| crystal | space group | method | result |
|---|---|---|---|
| CsAg2PS4 | I-42m | PET-OMat-S (machine-learned potential) | volume of the unit cell (Z = 2) 401.0 Å³ |
| GaAl2BP4 | Imm2 | DFT (r2SCAN) | volume of the unit cell (Z = 2) 294.4 Å³ |
| AlIn5PAs5 | Pm | PET-MAD-S 1.6 (machine-learned potential) | volume of the unit cell 323.4 Å³; number of formula units Z 1; volume per atom 26.95 Å³ |
| Ti2HgI3Br | Cm | DFT (r2SCAN) | volume of the unit cell (14 atoms) 467.4 Å³ |
| zinc-blende BePo | - | r²SCAN+rVV10 | volume of the unit cell 200.4 Å³; number of atoms in the cell 8; volume per atom 25.05 Å³ |
| Si2CO6 | C2 | DFT (PBE) | volume of the unit cell (Z = 2) 193.0 Å³ |
| Mg2ZnO3 | Immm | PET-OMAD-S (machine-learned potential) | volume of the unit cell (Z = 2) 113.9 Å³; volume per atom 9.490 Å³ |
| NaLi2N3O6 | Imm2 | DFT (PBE) | volume of the unit cell 283.9 Å³; number of atoms in the cell 24 |